Within DFT (r2SCAN), AgAuAl in P-6m2 is found to have a ΔEf of -0.17 eV atom⁻¹.
RbTlNiBr6 in P312 was studied in r²SCAN+U+rVV10, where its mean atomic volume equals 34.1 Å³/atom.
Within r²SCAN+rVV10, P20S3 in Pc is found to have an exfoliation energy per unit area of 20.6 meV/Å².
Ag7V18O48 in P1 was studied in r²SCAN+U, where its mean atomic volume equals 12.6 Å³/atom.
Within DFT (r2SCAN), TaNb5Sb2(101) surface in P-4m2 (outermost layer 2 Sb, subsurface TaNb and, on the other side, outermost layer 2 Nb, subsurface 2 Nb and TaNb) is found to have a mean specific surface energy of 2.07 J/m² and a mean direction-averaged surface stress (tensile positive) of 3.0 N/m.
A (010) surface slab of Al2Cu (around 8 Å thick, {110} surface in the parent cubic setting, substitutional Ni on the outermost Cu sites) was studied in DFT (PBEsol), where its mean NN distance equals 2.376 Å, its vertical height h between the lowest and highest atoms equals 7.287 Å and its distance from a substituent to the closest unsubstituted atom of the slab equals 2.310 Å.
Within PBEsol+DMFT at 600 K with a fixed double counting, paramagnetic, CoGaGe in Pnma is found to have a charge gap of the paramagnetic DMFT solution of 0.0 eV, a DMFT mass renormalization of 1.26, a γ per formula unit (DMFT) of 6.5 mJ/(mol K²), a largest instantaneous local magnetic moment along one axis from DMFT of 1.36 μB and a largest long-lived local moment along one axis in paramagnetic DMFT of 0.13 μB.
Within DFT (r2SCAN), Ca2YMg3 in P4/mmm is found to have a plasma energy of 4.11 eV, a r.m.s. Fermi speed of 5.00 ×10⁵ m/s, a ρ0λ product of 15.3 ×10⁻¹⁶ Ω m², a plasma frequency along the direction where it is lowest of 4.01 eV, a maximum plasma frequency of 4.16 eV and a resistivity–mean free path product along the best axis of 15.2 ×10⁻¹⁶ Ω m².